First-principles data

Compound; Symmetry; Case; Functional; Remark; Result
Zr3NbC4; R-3m; -; r2SCAN; -; "Zr 4d contribution to N(EF) in states per eV per Zr atom 0.18; Nb 4d contribution to N(EF) in states per eV per Nb atom 0.67; C 2p contribution to N(EF) in states per eV per C atom 0.18"
Mn3NiIr4; Pmmm; (112) face, outermost layer Mn3NiIr4, subsurface Mn3NiIr4; r2SCAN; -; γ_surf 2.31 J m-2
Ca3InP3; Pnma; 600 K; r2SCAN; -; "lattice component of thermal conductivity (κl) 1.2 W/m·K; kL (no isotope scattering) 1.2 W/m·K; lattice thermal conductivity κL for 100 nm grains 1.1 W/m·K; lattice thermal diffusivity αL 0.73 mm²/s; CV 1.68 MJ/(m³ K); anharmonic linewidth/frequency (heat-capacity-weighted, %) 4.2"
LuIrSi; Pnma; -; r2SCAN+SOC; The undoped crystal's own electrons and holes change the coefficient by 10 μV/K or more up to 10²¹ per cm³ at 300 K, up to 10²¹ at 600 K and up to 10²¹ at 900 K, and the second set's often at heavier doping and lower temperature too. Those values, of which some even have their sign reversed, hang on the overlap, and on giving electrons and holes the same relaxation time. HSE06 gives these bands no gap; "intrinsic S at 300 K -5 uV/K; intrinsic S at 600 K -10 uV/K; intrinsic S at 900 K -12 uV/K"
Ba2Sr3Zn4; P21/c; -; r2SCAN; -; "dNN(Zn–Zn) 2.47 Å; shortest Sr–Zn bond length 3.25 Å; shortest Ba–Zn bond length 3.41 Å"
ScMgPd2; Fm-3m; -; r2SCAN; -; "Re(ε) at 633 nm -2.7; ε″(633 nm) 9.0"
HfS2; R-3m; mobile holes (h⁺); r2SCAN+SOC; The undoped crystal's own electrons and holes change the coefficient by 10 μV/K or more up to 10¹⁸ per cm³ at 900 K, and the second set's often at heavier doping and lower temperature too. Those values hang on the gap, and on giving electrons and holes the same relaxation time. r2SCAN usually makes a gap too narrow. HSE06 gives these bands a gap of 1.80 eV; "Seebeck coefficient (1e+18 cm⁻³ doping, 300 K) 596 uV/K; Seebeck coefficient (1e+19 cm⁻³ doping, 300 K) 397 uV/K; Seebeck coefficient (1e+20 cm⁻³ doping, 300 K) 200 uV/K; Seebeck coefficient (1e+21 cm⁻³ doping, 300 K) 54 uV/K"
Na4FeRhO6; C2; -; r2SCAN+U; -; magnetic moment per atom 0.25 μB/atom
PtAl; C2/m; -; r2SCAN; -; "DOS at the Fermi level (SOC included) 0.18 per eV per atom; E_coh with spin-orbit coupling 5.37 eV per atom"
CsK2Ho(PO4)2; P-3m1; terbium at the holmium position, growth conditions giving the lowest defect formation energy; r2SCAN with HSE06 band edges; -; defect formation energy with EF halfway between the VBM and CBM -0.07 eV
CaMgS2; R-3m; -; r2SCAN; -; "magnitude of the Mg quadrupole coupling constant 0.833 MHz; Mg NQR frequency ν_NQR (highest line) 0.250 MHz; sulfur electric field gradient (Vzz) -0.60 ×10²¹ V/m²; S quadrupolar asymmetry parameter ηQ 0.00; magnitude of the S quadrupole coupling constant 1.00 MHz; S NQR frequency ν_NQR (highest line) 0.501 MHz"
RuBr2Cl2; Cmmm; recoil-free γ-ray resonance absorption by ruthenium-99; r2SCAN+rVV10; -; "Ru isomer shift relative to Ru metal -0.41 mm/s; electric quadrupole interaction parameter eQV_zz for ruthenium 0.39 mm/s; ruthenium electric field gradient (Vzz) 4.98 ×10²¹ V/m²; Ru quadrupolar asymmetry parameter ηQ 0.39"
hexagonal WS2(0001) covered by rhombohedral YOF(0001); -; -; r2SCAN+rVV10 with HSE06 band edges; -; "ΔEv (YOF relative to WS2) -2.23 eV; ΔEc (YOF relative to WS2) 2.93 eV"
La2FeAlO6; R-3; -; r2SCAN+U; -; "energy above the convex hull 21 meV atom⁻¹; crystal density 6.55 g/cm³"
La3Ga5NbO14; C2; -; HSE06; -; largest unsigned sphere-projected magnetic moment among niobium sites 0.45 μ_B
HfCo2NiGe2; P-4m2; -; MS1; -; density of states N(E) averaged over approximately EF ± 0.2 eV 1.020 states/eV per atom
VPtSe3Te; Cm; -; rev-vdW-DF2; -; formation energy per atom -0.46 eV per atom
Cd2NiF6; P42/mnm; -; r2SCAN+U; -; "energy above the convex hull 41 meV atom⁻¹; crystal density 5.32 g/cm³"
Sr2TiPt4Sn3; P-4m2; 119Sn Mössbauer spectrum; r2SCAN; -; mean isomer shift δ with respect to CaSnO3 or SnO2 1.59 mm/s
CsHg5Cl11; C2/m; -; r2SCAN+rVV10; -; "electron effective mass at 3° from the normal to the ab plane 0.32 m0; conduction-band effective mass along b 0.68 m0; electron m* at 3° relative to the a axis 0.76 m0"
SrCaY4O8; Amm2; -; r2SCAN; -; largest Ca–ligand distance in the first coordination shell 2.309 Å
CaLaY; P4/nmm; -; r2SCAN; -; formation energy per atom 0.04 eV per atom
CuAl3P2Se2; P-4m2; -; r2SCAN; -; "C11 147 GPa; C12 36.5 GPa; C13 62.8 GPa; C33 113 GPa; C44 49.5 GPa; C66 26.3 GPa"
BiTaS4; I41/a; -; HSE06; -; atomic volume 23.7 Å3/atom